YMnAlS₄ (yttrium manganese aluminum sulfide) (Imma, no. 74) (at T = 600 K) was studied in r²SCAN, where its cubic force at classical thermal amplitudes (% of harmonic) equals 28, its percent 4-phonon contribution to τ⁻¹ of heat-carrying phonons equals 18 and its percentage contribution of tunneling to thermal conductivity equals 20.
Interstitial Ga diffusion in α-quartz silicon(IV) oxide (P3₂21, no. 154) (triply positive) was studied in r²SCAN, where its migration energy barrier along the [0 0 1] direction equals 0.11 eV and its upper-bound migration barrier for 3D percolation equals 1.60 eV.
Within PBEsol+DMFT, Fe₃InSn₂ intermetallic (P6/mmm, no. 191) (8 GPa) is found to have a largest paramagnetic-state d-shell local moment at long times of 1.388 μ_B, a largest instantaneous d-electron local moment of 2.077 μ_B and a ratio of the quasiparticle effective mass to the band mass of 3.521.
The (001) surface of SrVF5 (P21/c) (ending in F over F and F, from the bulk band edges) was studied in HSE, where its surface electron affinity (EA) equals 3.42 eV.
Within r²SCAN, Ti2MoRu (P4/mmm) is found to have a titanium 3d density of states at the Fermi energy per eV per titanium atom of 0.73, a molybdenum 4d density of states at the Fermi energy per eV per molybdenum atom of 0.99 and a ruthenium 4d density of states at the Fermi energy per eV per ruthenium atom of 0.45.
CrNi2Rh3 (Cmmm) was studied in r²SCAN, where its Cr local moment equals -2.59 μ_B.
Within r2SCAN+U, thortveitite-type manganese(II) pyrovanadate is found to have a magnetic moment per atom of 0.91 μ_B/atom.
MnZr₂TaO₈ (manganese zirconium tantalum oxide) (C2/m, no. 12) was studied in r2SCAN+U, where its effective density of states for holes at T = 300 K equals 1.4e+20 per cm³, its VB1–VB2 splitting in the spin channel of the VBM equals 0.60 eV and its ΔE to VB top of opposite spin equals 0.40 eV.
In₃Na₃TeS₈ (R-3m, no. 166) was studied in r2SCAN shifted to the HSE06 gap, where its calculated absorption threshold measured from the band-gap energy equals 0.47 eV, its direct absorption onset at α = 10 μm⁻¹ equals 2.50 eV, its direct-transition absorption coefficient α(589 nm) equals 0.00 per μm and its limiting efficiency of a 0.5-micrometre-thick solar cell based on the direct absorption spectrum equals 11.7 %.
K2CuBr2Cl2 (Fmmm) was studied in r2SCAN+rVV10, where its m*_h,b equals 0.97 m_0 and its c-axis hole mass m_h,c equals 2.8 m_0.
MgTi₂Rh₃ intermetallic (P4/mmm, no. 123) was studied in r²SCAN, where its shear modulus of elasticity equals 65.5 GPa, its Young's modulus equals 173 GPa, its Poisson's ratio equals 0.32, its mass per unit volume equals 8.01 g/cc, its modulus of hydrostatic compression equals 160 GPa and its elastic anisotropy index Aᵁ equals 0.27.
Within r²SCAN, MnNi₃Rh₄ intermetallic (Pmma, no. 51) is found to have a mean Bader atomic volume of manganese of 9.8 Å3, a mean Bader atomic volume of nickel of 10.7 Å3 and a mean Bader atomic volume of rhodium of 15.0 Å3.
Within r²SCAN, Hf5MnZn4 (P4/mmm) is found to have a ρλ figure of merit along the worst transport axis of 103 ×10⁻¹⁶ Ω m².
Within r²SCAN, Ru₂Si (ruthenium silicide) (Pnma, no. 62) is found to have a compression modulus of 281 GPa.
BaHfP₂O₈ (P-3m1, no. 164) was studied in GW (G₀W₀@r2SCAN), where its calculated E_g (direct) equals 7.81 eV, its QP renormalization factor Z_VBM equals 0.79, its QP weight at the CBM equals 0.85, its calculated energy gap including spin-orbit interaction equals 7.70 eV and its calculated direct gap E_g,dir with spin-orbit coupling included equals 7.76 eV.
Within GGA-PBEsol, Au₄Co₃IrTe₈ (gold cobalt iridium telluride) (R-3m, no. 166) is found to have a lowest zone-center optical phonon frequency (negative if imaginary) of -38.36 cm⁻¹.
Within r2SCAN+rVV10, RbPtUTe₃ (rubidium platinum uranium telluride) (Cmcm, no. 63) is found to have a calculated bandgap energy of 0.00 eV.
TlPtBiO₆ (thallium platinum bismuth oxide) (P312, no. 149) was studied in r²SCAN, where its formation energy equals -0.80 eV per atom.
Sr₄GaBi₄ intermetallic (P4₂/nmc, no. 137) was studied in r2SCAN+rVV10, where its imaginary part of the interband dielectric function at 3 eV equals 11 and its imaginary part of the interband dielectric function at 5 eV equals 7.7.
Within r²SCAN, Ba₂LaRhO₆ (barium lanthanum rhodium oxide) (C2/m, no. 12) is found to have a Ba 5p electron count per atom (filled states) of 5.9, a barycentre of the filled part of the Ba 5p band referenced to the Fermi energy of -11.87 eV, a La 5d electron count per atom (filled states) of 1.4, a barycentre of the filled part of the La 5d band referenced to the Fermi energy of -3.21 eV, a La 4f electron count per atom (filled states) of 0.3 and a barycentre of the filled part of the La 4f band referenced to the Fermi energy of -2.28 eV.
Rb₂S₂ (dirubidium disulfide) (Immm, no. 71) was studied in r2SCAN+rVV10, where its bulk-to-shear modulus ratio equals 3.42, its longitudinal speed of sound equals 3.00 km s⁻¹, its v_t equals 1.38 km s⁻¹, its average sound velocity equals 1.55 km s⁻¹, its Debye temp. equals 139 K and its κ_ph,min equals 0.29 W m-1 K-1.
Within HSE, a (001)-oriented slab of Pt₅Ni₄ intermetallic (approx. thickness: 8 Å, orientation: {210} (parent cubic basis)) (remark: doubtful) is found to have an E_vac − E_F of 4.77 eV.
Within r²SCAN, Ni₅SiBi (P4/mmm, no. 123) is found to have an imaginary part of the interband dielectric function at 3 eV of 9.1 and an imaginary part of the interband dielectric function at 5 eV of 8.2.
Within r²SCAN, K₂YbBe₂F₈ (potassium ytterbium beryllium fluoride) (R-3m, no. 166) is found to have a nearest-neighbour Be–F distance of 1.52 Å, a nearest-neighbour Yb–F distance of 2.43 Å and a nearest-neighbour K–F distance of 2.49 Å.